Calculated properties

compound, space group, theory, remark, result
TaTiC₂, P4/mmm, PBE, -, unit cell volume 42.68 Å³; number of formula units Z 1; volume per atom 10.67 Å³
Na₂LiFeH₆, Fm-3m, PET-OMat-S (machine-learned potential), -, unit cell volume 368.0 Å³; number of atoms in the cell 40
cubic barium zirconate, Pm-3m, PBE, -, unit cell volume (5 atoms) 75.69 Å³
silicon-I, -, PBE, -, unit cell volume 163.5 Å³; number of atoms in the cell 8
Sr₂SnNbO₆, P4/mmm, LDA, -, unit cell volume (10 atoms) 129.7 Å³
Ge₂SnSSe₂, I4mm, PBEsol, -, unit cell volume (Z = 2) 273.9 Å³
KCuO2, Cmcm, r2SCAN, -, unit cell volume (Z = 4) 276.3 Å³
Na₂NbOF₅, Cm, r2SCAN, -, unit cell volume (18 atoms) 241.7 Å³
ZnMg₂, I4/mcm, PBEsol, -, unit cell volume (Z = 4) 231.9 Å³
Ba₄Mg₄As₃PO₂, Amm2, PBEsol, -, unit cell volume 640.2 Å³; number of formula units Z 2
VCr2Si6, Immm, PBE, -, unit cell volume (Z = 2) 220.0 Å³
B2 lithium auride, -, PBEsol, doubtful, unit cell volume 28.55 Å³; number of atoms in the cell 2
V₆MoMn₅, Immm, r2SCAN, -, unit cell volume 320.9 Å³; number of atoms in the cell 24
SnGeSi₆, R3m, revPBE, -, unit cell volume (hexagonal axes) 548.8 Å³; number of atoms in the cell 24
Mn₂Si₄O₁₁, P-1, r²SCAN+U+rVV10, -, unit cell volume 231.0 Å³; number of atoms in the cell 17; volume per atom 13.59 Å³
CsRbMg2Cl6, P-6m2, PBE, -, unit cell volume 290.9 Å³; number of atoms in the cell 10
AlGa₂N₂P, I-4m2, PBEsol, -, unit cell volume 162.0 Å³; number of formula units Z 2
Nb₃Pd, Pm-3n, LDA, -, unit cell volume (8 atoms) 131.5 Å³
K2PbSe2O8, R-3m, MACE-MPA-0 (machine-learned potential), -, "unit cell volume (hexagonal axes, 39 atoms) 640.0 Å³"
YRu₂BP, Cmcm, MACE-MPA-0 (machine-learned potential), -, unit cell volume 302.3 Å³; number of atoms in the cell 20
HgCd₃Te₄, P-43m, r²SCAN+rVV10, -, unit cell volume (8 atoms) 277.0 Å³
hafnia (HfO₂), P4₂/nmc, PBEsol, -, unit cell volume (Z = 2) 65.54 Å³
ZrSnPt2Se8, P1, r²SCAN+rVV10, -, unit cell volume 575.5 Å³; number of atoms in the cell 24
famatinite-type Ga₃AlAs₄, -, r2SCAN, -, unit cell volume 364.6 Å³; number of atoms in the cell 16
Sb₂GaP₂As, Cm, PBE, -, unit cell volume (24 atoms) 702.4 Å³
In2AsP, P-4m2, PET-OMAD-S (machine-learned potential), -, unit cell volume 107.1 Å³; number of atoms in the cell 4
Zr₅Hg, P4/mmm, PBEsol, -, unit cell volume 130.5 Å³; number of atoms in the cell 6; volume per atom 21.75 Å³
NbTaSi, I4/mmm, r2SCAN, -, unit cell volume (12 atoms) 200.1 Å³; volume per atom 16.68 Å³
Ca2Pd3Au, R-3m, PBEsol, -, unit cell volume (hexagonal axes) 340.0 Å³; number of atoms in the cell 18; volume per atom 18.89 Å³
Ge₄Si₇C, P3m1, HSE06, -, unit cell volume 231.8 Å³; number of formula units Z 1; volume per atom 19.32 Å³
Ta₂NbIr₃In₃, Amm2, r2SCAN, -, unit cell volume 310.0 Å³; number of formula units Z 2; volume per atom 17.22 Å³
V2Pt5NiSi8, Pm, SevenNet-l3i5 (machine-learned potential), -, unit cell volume 230.7 Å³; number of formula units Z 1